Within derived from AMSET without the carriers' screening of phonons (r2SCAN's bands fitted to HSE06's, with spin-orbit coupling), and from the phonons' Boltzmann equation (r2SCAN+rVV10), Li2HgSnTe4 (I-42m) is found to have a dimensionless figure of merit at 600 K, optimized over hole concentration, with the phonon thermal conductivity scaled from 300 K of 0.556.